When ScPd2In3 intermetallic (space group Pmc21) is calculated with r2SCAN, the bare conduction-electron plasma energy Ep is 3.61 eV, the smallest eigenvalue of the unscreened plasma frequency tensor is 2.03 eV, the energy of the lowest plasmon mode is 12.13 eV, the −ε1/ε2 at 633 nm is 0.34, the solar absorptance of an opaque sample is 35 % and the luminous transmittance of a 10 nm thick film is 19 %.
When Mg2Ti5C3 (space group R-3m) is calculated with r2SCAN, the bare conduction-electron plasma energy Ep is 3.32 eV, the smallest eigenvalue of the unscreened plasma frequency tensor is 1.50 eV, the energy of the lowest plasmon mode is 11.94 eV, the solar absorptance of an opaque sample is 49 %, the luminous transmittance of a 10 nm thick film is 35 % and the hyperbolic bandwidth is 0.00 eV.